DFT results

orthorhombic Mn3Cs2S4 in Ibam, orthorhombic / r2SCAN+rVV10 / a-axis hole effective mass: 1.9 m_0 / hole effective mass along the b axis: 11 m_0
monoclinic Cm5Nb2O12 in C2/m, monoclinic / DFT (r2SCAN) / mh* along c: 1.9 m_0 / hole effective mass along the b axis: 5.3 m_0
CoCr(BO3)2 in R-3 / r2SCAN+U / in-plane (ab) hole effective mass: 6.3 m_0 / mh* along c: 3.1 m_0
rhombohedral HgMgS2 in R3m, rhombohedral / DFT (r2SCAN) / in-plane (ab) hole effective mass: 0.58 m_0 / mh* along c: 5.4 m_0